Within r2SCAN+rVV10, Cl6Cs2CuIn (P-3m1) is found to have a cell volume of 274.7 Å³ and a number of formula units Z of 1. NiPtSi2 (Pmc2_1) was studied in r2SCAN+SOC, where its cell volume (8 atoms) equals 107.5 Å³. CeNi2P2 (I4/mmm) was studied in r2SCAN, where its cell volume (Z = 2) equals 144.3 Å³. Within PBE, GaLiS2 (R-3m) is found to have a cell volume (hexagonal axes) of 202.8 Å³ and a number of atoms in the cell of 12. HfZr3C2Ge2 (Cmm2) was studied in r2SCAN, where its cell volume equals 335.8 Å³ and its number of formula units Z equals 2. As2SSb4Se2 (C2/m) was studied in SevenNet-l3i5 (machine-learned potential) (remark: doubtful: it relaxed to a cell whose proportions differ from the given one's by over 8%), where its cell volume equals 522.4 Å³ and its number of formula units Z equals 2. Within PBE, Na2Cu4S3 (C2/m) is found to have a cell volume of 607.7 Å³ and a number of atoms in the cell of 36. Within PET-OMat-S (machine-learned potential), CaGeHNi (P4/nmm) is found to have a cell volume of 122.9 Å³ and a number of formula units Z of 2. Within r2SCAN+D4, (CH3N2S)(SCN) (P1) is found to have a cell volume (10 atoms) of 142.2 Å³. Within r2SCAN, Mg2BiAsP2 (P1) is found to have a cell volume (6 atoms) of 147.6 Å³ and a volume per atom of 24.60 Å³. Within r2SCAN, BaHfO5Si (P-1) is found to have a cell volume (Z = 2) of 217.3 Å³. YFe2GaC (Cmcm) was studied in r2SCAN, where its cell volume (Z = 4) equals 286.0 Å³. K3NaAu2As2 (Pm) was studied in HSE06, where its cell volume equals 227.9 Å³ and its number of formula units Z equals 1. MoS4Se4W3 (P3m1) was studied in r2SCAN+rVV10, where its cell volume equals 232.0 Å³, its number of formula units Z equals 1 and its volume per atom equals 19.33 Å³. Mg2Zn3S2SeTe2 (Cm) was studied in r2SCAN, where its cell volume (20 atoms) equals 500.4 Å³. Within r2SCAN+rVV10, zinc-blende CdSe (F-43m) is found to have a cell volume (Z = 4) of 227.0 Å³. O2S4SrTa2 (C2) was studied in optB86b-vdW, where its cell volume (Z = 2) equals 364.0 Å³ and its volume per atom equals 20.22 Å³. Nb3Se8Br4 (Ccce) was studied in r2SCAN+rVV10, where its cell volume equals 1603 Å³, its number of formula units Z equals 4 and its volume per atom equals 26.72 Å³. CdPb2SnTe4 (R3m) was studied in OFR2, where its cell volume (hexagonal axes) equals 751.0 Å³, its number of atoms in the cell equals 24 and its volume per atom equals 31.29 Å³. Within r2SCAN+U+rVV10, Cl6CrMn (C2) is found to have a cell volume (Z = 2) of 364.0 Å³ and a volume per atom of 22.75 Å³. Cu2La3 (I4/mmm) was studied in PBEsol, where its cell volume (10 atoms) equals 250.5 Å³ and its volume per atom equals 25.05 Å³. Within rVV10, AgCu2AsSe4 (Fmm2) is found to have a cell volume (Z = 4) of 766.8 Å³. Within LDA, PtY2 (Pnma) is found to have a cell volume of 282.2 Å³ and a number of formula units Z of 4. 1T-Se2Zr (P-3m1) was studied in r2SCAN+rVV10, where its cell volume (3 atoms) equals 76.86 Å³. Within r2SCAN, Be3Co (P6_3/mmc) is found to have a cell volume (8 atoms) of 65.36 Å³. Within HISS, Ba2CaNbO6 (C2/m) is found to have a cell volume of 303.1 Å³, a number of atoms in the cell of 20 and a volume per atom of 15.15 Å³. Within PBEsol, Be2Zn3Te5 (R3m) is found to have a cell volume (hexagonal axes) of 768.6 Å³, a number of formula units Z of 3 and a volume per atom of 25.62 Å³. Within PET-MAD-S 1.6 (machine-learned potential), ordered In0.5Ga0.5Sb0.5As0.5 (Cc) is found to have a cell volume of 455.4 Å³ and a number of atoms in the cell of 16. BiCrO3 (R-3c) was studied in PET-OMat-S (machine-learned potential) (remark: not the ground state), where its cell volume (hexagonal axes, Z = 6) equals 362.2 Å³. BP (P6_3/mmc) was studied in rev-vdW-DF2, where its cell volume equals 63.37 Å³ and its number of atoms in the cell equals 4. Tb3Cr3Ag (Pnma) was studied in PBE, where its cell volume equals 611.0 Å³ and its number of formula units Z equals 4. In4S7Sr (Pmmn) was studied in r2SCAN+rVV10, where its cell volume (24 atoms) equals 608.4 Å³.